First-principles data

Crystal, Symmetry, Case, Theory, Remark, Result
BaSrAu4, P6/mmm, -, r²SCAN, "metallic, and in good metals electrons carry most of the heat", bulk/shear modulus ratio 2.97; longitudinal speed of sound 2.77 km/s; transverse elastic wave velocity vt 1.33 km/s; Debye-averaged speed of sound 1.50 km/s; Debye characteristic temperature 149 K; minimum lattice thermal conductivity 0.34 W/(m·K)
SrMg2Ge2, No. 139, -, r²SCAN, -, mean atomic volume 23.4 Å^3/atom
C16H15N3, P-1, -, r2SCAN+rVV10, -, conduction-band effective mass 8° off the ac-plane normal 4.9 m0; me* at 13° from c 14 m0; electron eff. mass (10° off the (100) normal) 36 m0
double perovskite Ca2ScOsO6, -, -, r²SCAN, -, mean atomic volume 11.9 Å^3/atom
Ti2CrIr, No. 123, -, r²SCAN, -, real part of the dielectric function at 633 nm 9.6; imaginary part of the dielectric constant at a wavelength of 633 nm 27
P63/mmc La(0001) on a Pm-3m CoAl(110) substrate, -, -, r2SCAN+rVV10, -, interface separation energy 2.82 J/m²; shortest nearest-neighbour distance across the interface 2.63 Å; contact potential -1.57 eV
Mg3CrHf2N6, C2/m, -, r²SCAN, -, N(EF) 0.27 per eV per atom
C9H11ClN4, P-1, -, r2SCAN+rVV10, -, E_hull 252 meV/atom; cohesive energy 4.68 eV atom⁻¹; volumetric mass density 1.44 g/cc
RaLa2Cr2O7, I4/mmm, -, r2SCAN+U, -, Cr–O nearest-neighbor distance 1.99 Å; La–O nearest-neighbor distance 2.37 Å; Ra–O nearest-neighbor distance 2.80 Å
Ti3Nb2V2N7, No. 160, at 5 GPa, r²SCAN, -, average DOS within approximately ±0.4 eV of the Fermi level 0.560 states/eV per atom
MnAl2O4, Imma, -, r2SCAN+U, -, heat capacity per unit mass at constant volume and 298 K 0.710 J/(g K)
LuNbSi, P4/nmm, -, r²SCAN, -, shear modulus 52 GPa; elastic modulus (E) 135 GPa
Fm-3m Ar(100)/I4/mmm Ca4Sb2O(001), -, -, r2SCAN+rVV10 with HSE06 band edges, -, VBO (Ar − Ca4Sb2O) -7.41 eV; CBO (Ar − Ca4Sb2O) 1.64 eV
Sc4IrZn3, No. 123, -, r²SCAN, -, average Bader volume of Sc 11.4 Å^3; average Bader volume of Ir 30.1 Å^3; average Bader volume of Zn 22.4 Å^3
Hf4Ru3Pd, No. 47, -, r²SCAN, -, mean atomic volume 17.1 Å^3/atom
AgCu2TaS4(001), No. 111, "outermost layer half a layer of Ag, subsurface 2 S, from the bulk band edges", r²SCAN, -, E_vac − E_CBM 2.33 eV